With r2SCAN+rVV10, we obtain for the trigonal Si₃N₄(101̄0)/tetragonal CuAlS₂(101) interface an interface separation energy of 1.23 J m⁻², a shortest nearest-neighbor distance across the interface of 1.83 angstrom and an interface dipole barrier of 0.0511 eV. Calculations on the fcc Au(111)/antiperovskite Sr₃BiN(100) interface, coincidence cell 3 with r2SCAN+rVV10 (remark: this method failed a lab check: work of separation) yield an interface separation energy of 1.23 J m⁻². Calculations on Pmc21 AlInN2(100) [wurtzite (11-20)] on F-43m GaAs(110) with r2SCAN+rVV10 yield an interface separation energy of 1.33 J m⁻², a shortest nearest-neighbor distance across the interface of 1.93 angstrom and an interface dipole barrier of -0.731 eV. With r2SCAN+rVV10, we obtain for P63/mmc GaS(0001) on I4/mmm KrF2(101) an interface separation energy of 0.18 J m⁻², a shortest nearest-neighbor distance across the interface of 2.96 angstrom and an interface dipole barrier of -0.19 eV. With r2SCAN+rVV10, we obtain for the rock-salt MgO(100)/cubic BaO(100) interface an interface separation energy of 0.470 J m⁻², a shortest nearest-neighbor distance across the interface of 2.13 angstrom and an interface dipole barrier of 1.06 eV. Calculations on the hexagonal TiB₂(101̄2)/orthorhombic AuSn₄(110) interface with r2SCAN+rVV10 yield an interface separation energy of 2.55 J m⁻², a shortest nearest-neighbor distance across the interface of 2.64 angstrom and a contact potential difference Φ(film) − Φ(substrate) of -0.957 eV. Calculations on TiN(001)/ZrO₂(210) (polar orthorhombic hafnia type) with r2SCAN+rVV10 (remark: this method failed a lab check: a work of adhesion's change between two substrates) yield a work of interfacial separation per unit area of 1.17 J m⁻², a W_adh (upper limit 2 × metal surface energy) of 1.17 J m⁻² and a Young's contact angle of 110 deg. Calculations on the tetragonal AlInP₂(100) [zincblende (110)]/orthorhombic SrV₂O₆(001) interface with r2SCAN+rVV10 yield an interface separation energy of 0.974 J m⁻², a shortest nearest-neighbor distance across the interface of 1.76 angstrom and an interface dipole barrier of 0.596 eV.